Simulation summary

Task: estimate the r2SCAN+U+rVV10 result for CsCrVCl₆ (space group P312, No. 149).
Answer: E_above_hull 42 meV atom⁻¹ and calculated density 2.81 g/cm³

Task: estimate the r2SCAN+U result for Fe₂Ti₃Nb(PO₄)₆ (space group P1, No. 1).
Answer: E_above_hull 31 meV atom⁻¹ and calculated density 3.37 g/cm³